DFT results

- HfNi2As2 [P-3m1], (11-20) surface, 5.9 Å film: PBEsol+DMFT electronic heat capacity coefficient 9.230 mJ/(mol K²)
- Co₈N [Fm3̄m], (111)-oriented surface, 16.4 Å thick: PBEsol+DMFT electronic heat capacity coefficient 172.89 mJ/(mol K²)
- KMnP [P4/nmm]: DFT (r2SCAN) isochoric heat capacity CV at T = 50 K 18.9 J/(mol K), isochoric heat capacity CV at T = 100 K 45.3 J/(mol K), isochoric heat capacity CV at T = 200 K 64.5 J/(mol K), isochoric heat capacity CV at T = 298 K 69.9 J/(mol K), isochoric heat capacity CV at T = 600 K 73.5 J/(mol K), isochoric heat capacity CV at T = 1000 K 74.4 J/(mol K)
- NbRh [Pmma]: PBEsol+DMFT electronic heat capacity coefficient 5.176 mJ/(mol K²)
- Sn2GeSi7 [Imm2]: PET-OMAD-S (machine-learned potential) lowest zone-centre optic mode frequency (negative when imaginary) 49.95 1/cm, average linear thermal expansion coefficient at room temperature 2.419 10⁻⁶/K, Grüneisen parameter at room temperature 0.336, heat capacity at room temperature under constant pressure 214.7 J/(mol K), S(298.15 K) 275.1 J/(mol K)
- ordered Na₀.₂₅Li₀.₇₅RuO₂ [C2/m]: PBEsol+DMFT electronic heat capacity coefficient 8.564 mJ/(mol K²)
- LaFe₄Al₈ [I4/mmm]: DFT (r2SCAN) vibrational entropy at 50 K 13 J/(mol K), vibrational entropy at 100 K 72 J/(mol K), vibrational entropy at 200 K 212 J/(mol K), vibrational entropy at 298 K 321 J/(mol K), vibrational entropy at 600 K 534 J/(mol K), vibrational entropy at 1000 K 697 J/(mol K)
- Ag6Zn2Ga3 [R-3m]: DFT (r2SCAN) formation energy relative to the convex hull 56 meV atom⁻¹, cohesion energy 2.58 eV/atom, electronic DOS g(EF) 0.27 per eV per atom, unenhanced Sommerfeld coefficient γ 7.0 mJ/(mol K²), density ρ 8.98 g/cc